{"formula": "KLiMnSe2", "sg": "I-4m2", "xc": "r2SCAN", "electric field gradient Vzz at Se [×10²¹ V/m²]": 6.79, "EFG asymmetry parameter η at the Se site": 0.73}
{"formula": "orthorhombic Na2LaTcN4", "sg": "Pmn21", "xc": "r2SCAN", "effective mass of electrons along the crystallographic c axis [m₀]": 1.9, "a-axis electron effective mass [m₀]": 2.2, "electron effective mass me* along the b direction [m₀]": 3.2}
{"formula": "cubic InAl3As4", "sg": "P-43m", "xc": "r2SCAN", "remark": "signs depend on the cell's orientation", "Pockels coefficient r41 [pm/V]": -1.44}
{"formula": "orthorhombic LaPdGa4", "sg": "Cmcm", "xc": "PET-OMat-S (machine-learned potential)", "E_form [eV/atom]": -0.62}
{"formula": "monoclinic RbRa4O5", "sg": "C2/m", "xc": "r2SCAN", "DOS(EF) [per eV per atom]": 0.37}
{"formula": "rhombohedral Ca3PdZn8", "sg": "R-3m", "xc": "r2SCAN", "volume-specific absorption cross-section σ_abs/V of a small sphere in H₂O (400–700 nm) [μm²/μm³]": 23, "volume-specific absorption cross-section σ_abs/V of a small sphere in H₂O (700–1350 nm) [μm²/μm³]": 4.0}
{"formula": "monoclinic NaLi5Br6", "sg": "C2/m", "xc": "HSE06", "theoretical E_gap [eV]": 6.00}
{"formula": "monoclinic Ca8Pd2Zn", "sg": "Cm", "xc": "r2SCAN", "E_form [eV/atom]": -0.28}